DFT results

Ti2SSe2Te (space group P3m1)
functional: rVV10
cell volume: 139.2 Å³
number of formula units Z: 1
volume per atom: 23.20 Å³

Cu3SbTe3 (space group R-3)
functional: r2SCAN+rVV10
cell volume (hexagonal axes): 1016 Å³
number of formula units Z: 6

BaInGe (space group P3m1)
functional: DFT-PBEsol
cell volume (Z = 1): 91.54 Å³

Sc2HfZr3Al6 (space group P1)
functional: DFT-PBEsol
remark: doubtful: it relaxed to a cell whose proportions differ from the given one's by over 8%
cell volume: 448.6 Å³
number of formula units Z: 2
volume per atom: 18.69 Å³

Zr2RuHg (space group P4/mmm)
functional: optB86b-vdW
cell volume (Z = 1): 77.17 Å³

Co2Si (space group P6_3/mmc)
functional: SevenNet-0 (machine-learned potential)
cell volume (Z = 2): 63.84 Å³

LuFeGe2 (space group Cmcm)
functional: DFT-HSE06
cell volume: 274.9 Å³
number of formula units Z: 4
volume per atom: 17.18 Å³

CdTiSi2O7 (space group C2)
functional: DFT-PBEsol
cell volume: 252.4 Å³
number of formula units Z: 2

RbGaBiH (space group P3m1)
functional: SG4
cell volume (Z = 1): 108.5 Å³
volume per atom: 27.12 Å³

CaNi12B6 (space group R-3m)
functional: DFT-r2SCAN
cell volume (hexagonal axes, 57 atoms): 566.6 Å³
volume per atom: 9.940 Å³

KTl3Cu4O4 (space group C2)
functional: r2SCAN+U
cell volume (48 atoms): 921.1 Å³

GeSn4S2Te3 (space group I4mm)
functional: DFT-r2SCAN
cell volume: 579.7 Å³
number of formula units Z: 2
volume per atom: 28.99 Å³